Computed values

r²SCAN+rVV10 gives Bi$_4$CaS$_7$ (Cm) a unit cell volume of 615.1 Å³ and a number of atoms in the cell of 24. DFT-LDA gives Al$_3$Ti$_4$ (P6/mmm) a unit cell volume of 108.0 Å³ and a number of formula units Z of 1. r²SCAN predicts that Mg4N2ClI (R-3m) has a cell volume V (hexagonal axes) of 376.0 Å³ and a number of formula units Z of 3. PET-MAD-S 1.6 (machine-learned potential) gives SnWMoTiS$_8$ (P$\bar{1}$) a unit cell volume of 246.1 Å³ and a number of formula units Z of 1. r²SCAN+D4 gives As3S6I (P-1) a unit cell volume of 581.4 Å³ and a number of atoms in the cell of 20. r²SCAN predicts that Mg5Hf7Zr2N14 (C2/m) has a unit cell volume of 634.5 Å³ and a number of atoms in the cell of 56. r²SCAN+U predicts that Mn3SiO8 (C2/c) has a conventional cell volume (Z = 4) of 420.0 Å³. r²SCAN gives PbPt$_{10}$Ge (Pmmm) a unit cell volume of 190.5 Å³ and a number of formula units Z of 1. GGA-PBEsol predicts that ditantalum silicide (I4/mcm) has a unit cell volume (12 atoms) of 190.0 Å³. r²SCAN gives Zr$_3$Hf$_2$C$_5$ (R$\bar{3}$m) a unit-cell volume (hexagonal axes) of 384.7 Å³, a number of formula units Z of 3 and a volume per atom of 12.82 Å³. WC predicts that ThSi2-type yttrium disilicide (I4$_1$/amd) has a unit cell volume of 225.5 Å³ and a number of formula units Z of 4. r²SCAN gives Cu$_2$Rh$_7$Y$_3$ (R$\bar{3}$m) a cell volume V (hexagonal axes, Z = 3) of 600.8 Å³ and a volume per atom of 16.69 Å³. vdW-DF2 predicts that silver bifluoride (R$\bar{3}$m) has a unit cell volume (hexagonal axes, 12 atoms) of 184.0 Å³. GGA-PBEsol gives Zr3AlC2 MAX phase (P63/mmc) a cell volume (12 atoms) of 187.6 Å³ and a volume per atom of 15.63 Å³. r²SCAN gives PtCo (Amm2) a volume of the conventional unit cell of 160.3 Å³ and a number of formula units Z of 6. r²SCAN predicts that Sn$_{18}$Zr$_{30}$ScSi$_5$ (R$\bar{3}$m) has a unit-cell volume (hexagonal axes) of 3477 Å³, a number of formula units Z of 3 and a volume per atom of 21.46 Å³.